DFT results

When ScAl2Te4 [R-3m] (element: Te) is calculated with r²SCAN, the mean screening shift of Te 3d5/2 is 0.64 eV.